Within r2SCAN+rVV10, Cs2LaS2 [R-3m] is found to have a volume of the unit cell (hexagonal axes) of 631.4 Å³, a number of formula units Z of 3 and a volume per atom of 42.09 Å³.

Within r2SCAN+rVV10, Cd2Cl3 [C2/m] is found to have a volume of the unit cell (Z = 4) of 554.6 Å³.